First-principles data

FeCrF₅ (iron chromium fluoride) [No. 2], (1-13) face, outermost layer F, subsurface FeCrF₃; r2SCAN+U; E − E_VBM of occupied surface states: 0.63 eV; onset of empty surface states below the bulk CB edge: 0.67 eV; azimuthally averaged tensile surface stress: 0.4 N/m
SrZn₂F₆ (strontium zinc fluoride) [No. 162], (10-11) face, outermost layer F, subsurface F and Zn; DFT (r2SCAN); E − E_VBM of occupied surface states: 0.31 eV; azimuthally averaged tensile surface stress: 0.7 N/m
KH₂PO₂ (010) [No. 15], outermost layer 2 H, subsurface K; DFT (r2SCAN); E − E_VBM of occupied surface states: 0.12 eV; azimuthally averaged tensile surface stress: 0.0 N/m
Na₂CaP₂S₆·8H₂O (11-1) [No. 15], outermost layer S, subsurface NaPS; r2SCAN+rVV10; E − E_VBM of occupied surface states: 1.46 eV; onset of empty surface states below the bulk CB edge: 1.70 eV; azimuthally averaged tensile surface stress: 0.3 N/m